First-principles data

r2SCAN meta-GGA predicts that GaCo$_{2}$Pa in Fm$\bar{3}$m has a largest atom-resolved magnetic moment of 1.31 Bohr magnetons, a saturation magnetization of 0.38 T, an unsigned degree of spin polarisation at E$_{F}$ of 68 % and an E(lowest non-FM order) − E(FM) of 130 meV per magnetic atom.